Formula, Space group, Case, Theory, Remark, Result
Mg3Ti2O7, Cmc21, p-type carriers, r²SCAN + SOC, -, Seebeck coefficient at 600 K and a carrier concentration of 1e+18 cm⁻³ 733 μV K⁻¹; Seebeck coefficient at 600 K and a carrier concentration of 1e+19 cm⁻³ 535 μV K⁻¹; Seebeck coefficient at 600 K and a carrier concentration of 1e+20 cm⁻³ 339 μV K⁻¹; Seebeck coefficient at 600 K and a carrier concentration of 1e+21 cm⁻³ 156 μV K⁻¹
YPd7Te2, I4/mmm, -, r²SCAN, -, shear modulus 28.8 GPa; E 80.2 GPa; transverse contraction ratio 0.39; density ρ 9.61 g/cc; incompressibility K 122 GPa; elastic anisotropy index Aᵁ 1.9
MoOCl3 (molybdenum oxytrichloride), P21/c, -, r²SCAN+U+rVV10, -, vibrational free energy F_vib at T = 50 K 45 meV per atom; vibrational free energy F_vib at T = 100 K 40 meV per atom; vibrational free energy F_vib at T = 200 K 22 meV per atom; vibrational free energy F_vib at T = 298 K -6 meV per atom; vibrational free energy F_vib at T = 600 K -132 meV per atom; vibrational free energy F_vib at T = 1000 K -357 meV per atom
Bi4O4Se3, Amm2, -, r²SCAN+rVV10, -, density ρ 8.78 g/cc; E_compound − E_competing phases 55 meV per atom; cohesive energy 3.66 eV per atom
ScTi4Co5, P4/mmm, -, r²SCAN, -, imaginary part of the interband dielectric function at 0.5 eV 35; imaginary part of the interband dielectric function at 0.75 eV 15; imaginary part of the interband dielectric function at 1 eV 10; imaginary part of the interband dielectric function at 1.25 eV 12; imaginary part of the interband dielectric function at 1.5 eV 15; imaginary part of the interband dielectric function at 2 eV 20
Ti2ZnAl3, Cmmm, "(100) surface, 3.8 Å film", HSE12s, -, work function φ 4.13 eV
La3Ni2Rh2As4, P-3m1, -, r²SCAN, -, volume-specific absorption cross-section σ_abs/V of a small sphere in H₂O (400–700 nm) 18 μm²/μm³; volume-specific absorption cross-section σ_abs/V of a small sphere in H₂O (700–1350 nm) 7.5 μm²/μm³
ordered Ba0.5Sr0.5Te, R-3m, -1.5% uniaxial strain along [11-20], HSE, -, lowest zone-center optical phonon frequency (negative if imaginary) 77.50 cm-1
Ba4SnP, P4/mmm, on the lattice of Sr4SnP, MS2, -, density of states N(E) averaged over approximately EF ± 0.2 eV 0.647 states/eV per atom
ErSBr, Pmmn, -, rVV10, doubtful, calculated band gap 0.28 eV
gamma-zinc phosphate, P21/c, electrons as charge carriers, HSE06 + SOC, -, Seebeck coefficient at 300 K and a carrier concentration of 1e+18 cm⁻³ -391 μV K⁻¹; Seebeck coefficient at 300 K and a carrier concentration of 1e+19 cm⁻³ -201 μV K⁻¹; Seebeck coefficient at 300 K and a carrier concentration of 1e+20 cm⁻³ -61 μV K⁻¹
Mo2WCo3AlGe2, Pm, -, GGA-PBEsol, -, density of states N(E) averaged over approximately EF ± 0.2 eV 1.110 states/eV per atom
WMo3Te2Se6, P3m1, p-type carriers, HSE06 + SOC, -, Seebeck coefficient at 300 K and a carrier concentration of 1e+18 cm⁻³ 562 μV K⁻¹; Seebeck coefficient at 300 K and a carrier concentration of 1e+19 cm⁻³ 365 μV K⁻¹; Seebeck coefficient at 300 K and a carrier concentration of 1e+20 cm⁻³ 171 μV K⁻¹
MgRh4Al3, I4/mmm, -, PET-MAD-S 1.6 (machine-learned potential), -, formation energy from the elements -1.05 eV per atom
beta-gallium oxide, C2/m, pair made of substitutional Ca on the Ga site and the Ga vacancy, HSE, Ca_Ga–v_Ga(-4) may not be converged; Ca_Ga–v_Ga can rearrange into a lower defect; shallow levels aren't counted, min. stable charge state -4 e
NiPtSnO6, P42nm, -, r²SCAN+U, -, Ni 3d partial density of states at the Fermi level per eV per Ni atom 0.28; Pt 5d partial density of states at the Fermi level per eV per Pt atom 0.24; Sn 5s partial density of states at the Fermi level per eV per Sn atom 0.007; Sn 5p partial density of states at the Fermi level per eV per Sn atom 0.013; O 2p partial density of states at the Fermi level per eV per O atom 0.18
C30H18N6, P-1, -, r²SCAN+rVV10, -, calculated min. direct gap 2.22 eV
LaCo2Sb2, I4/mmm, -, r²SCAN, -, total DOS at the Fermi energy calculated with SOC 0.42 per eV per atom
La2Ni2Ga, Cmmm, "neutral Ni-on-Ga antisite, 30-atom cell", r²SCAN, -, maximum host-atom displacement 0.080 Å
La2WO6, Pmn21, "F on O's site, site 2a at 0 0.01 0.54", r²SCAN with HSE06 band edges, further charges may be stable, free-to-bound emission linewidth at 300 K (hole capture in charge state 0) 0.69 eV
InGaZnO4 (IGZO), P2/m, "pair made of substitutional Li on the Zn site and substitutional Mg on the Zn site, an ordered alloy", HSE, -, transition level ε(+/0) measured from the VBM 0.28 eV; transition level ε(+/0) measured down from the CBM 2.70 eV; transition level ε(0/−) measured from the VBM 0.59 eV; transition level ε(0/−) measured down from the CBM 2.39 eV
AgCuGe2Te4, Fmm2, -, r²SCAN+rVV10, -, reflectance (λ = 450 nm) 36 %; reflectance (λ = 550 nm) 34 %; reflectance (λ = 633 nm) 35 %; reflectance (λ = 650 nm) 34 %
Ca2TiO4, Pbam, -, r²SCAN, doubtful, CBM effective mass 2.01 mₑ
AgCu3O2, R-3m, "Ag vacancy, in the growth that favours it most", r²SCAN with HSE06 band edges, -, defect formation energy at the valence band maximum (q = 0) 1.36 eV; defect formation energy at the valence band maximum (q = -1) 1.48 eV